{"formula": "monoclinic Pb4Si4C5Ge3", "sg": "Pm", "xc": "DFT (PBEsol)", "cell volume V [Å³]": 290.2, "number of formula units Z": 1}
{"formula": "tetragonal ZrTa4", "sg": "I4/m", "xc": "DFT (PBEsol)", "volume of the conventional unit cell (Z = 2) [Å³]": 185.0, "volume per atom [Å³]": 18.50}